Simulation summary

r2SCAN, quasi-harmonic to first order, at constant pressure, with the electrons' part, if any run on Cs2TlCuVTe4 [P212121] finished: C_p(300 K) from r2SCAN = 225.0 J/(mol K)
r2SCAN, quasi-harmonic to first order, at constant pressure, with the electrons' part, if any run on ScAlO3 (scandium aluminate) [C2/m] finished: C_p(300 K) from r2SCAN = 87.5 J/(mol K)
r2SCAN, quasi-harmonic to first order, at constant pressure, with the electrons' part, if any run on zircon lutetium orthovanadate (LuVO4) finished: C_p(300 K) from r2SCAN = 111.6 J/(mol K)
r2SCAN, quasi-harmonic to first order, at constant pressure, with the electrons' part, if any run on La2SiO5 (lanthanum oxyorthosilicate) [P21/c] finished: C_p(300 K) from r2SCAN = 150.4 J/(mol K)